Computed values

arsenopyrite-type RuSbTe (100), outermost layer Te, subsurface Ru | r2SCAN meta-GGA | half the trace of the surface stress tensor (tensile positive) -0.8 N/m
monoclinic Ba3Mg2As4 (20-1) (C2/m), outermost layer half a plane of Ba, subsurface As | r2SCAN+rVV10 | half the trace of the surface stress tensor (tensile positive) 0.5 N/m
cubic CeIr2 (100) (Fd-3m), outermost layer half a plane of Ce, subsurface 2 Ir | r2SCAN meta-GGA | half the trace of the surface stress tensor (tensile positive) 1.7 N/m
tetragonal HgBeSe2 (102) (I-42d), outermost layer Se, subsurface Hg2Be2Se2 | r2SCAN meta-GGA | half the trace of the surface stress tensor (tensile positive) 0.2 N/m